Simulation summary

cubic Ba₂ZrPbO₆ in Fm-3m, #225 by GGA-PBE => unit cell volume 629.9 Å³, number of atoms in the cell 40
hcp Hf by r²SCAN => volume of the conventional unit cell 44.53 Å³, number of atoms in the cell 2
Tl2(IO3)3 in P-1 by r2SCAN+rVV10 => unit cell volume 474.0 Å³, number of atoms in the cell 28, volume per atom 16.93 Å³
monoclinic HfCoPt₂Si₄ in Pm, #6 by GGA-PBE => conventional cell volume (Z = 1) 119.2 Å³
triclinic BaAgO₄ in P-1, #2 by GGA-PBEsol (remark: doubtful: it relaxed to a cell whose proportions differ from the given one's by over 8%) => unit cell volume (12 atoms) 188.0 Å³
tetragonal Fr₂K₂OBr₂ in I4/mmm, #139 by HSE06 => volume of the conventional unit cell 529.9 Å³, number of formula units Z 2
hexagonal W₃GaC₂ in P6₃/mmc, #194 by PET-MAD-S 1.6 (machine-learned potential) => cell volume 147.6 Å³, number of formula units Z 2
tetragonal Nb₂CN in P4/nmm, #129 by r²SCAN => unit-cell volume 88.02 Å³, number of formula units Z 2
triclinic Gd₂Mo₄O₁₅ in P-1, #2 by r²SCAN => conventional cell volume (Z = 3) 958.2 Å³
rhombohedral Ti₃WC₄ in R-3m, #166 by GGA-PBEsol => cell volume V (hexagonal axes, 24 atoms) 239.1 Å³
cubic ZrNi₃H₄ in P-43m, #215 by r²SCAN => cell volume V (8 atoms) 65.44 Å³, volume per atom 8.180 Å³
triclinic CuAlCOCl₄ in P-1, #2 by rVV10 => conventional cell volume (Z = 2) 366.5 Å³, volume per atom 22.91 Å³
hcp Ti by r²SCAN => cell volume (2 atoms) 34.60 Å³, volume per atom 17.30 Å³
cubic MgIr₂ in Fd-3m, #227 by r²SCAN => unit cell volume 392.2 Å³, number of formula units Z 8
monoclinic Sr₂BiSbO₂S₃ in Cm, #8 by r²SCAN => unit-cell volume 404.0 Å³, number of formula units Z 2
monoclinic Tl₃In₂I₅ in C2/m, #12 by r²SCAN => unit cell volume (20 atoms) 865.7 Å³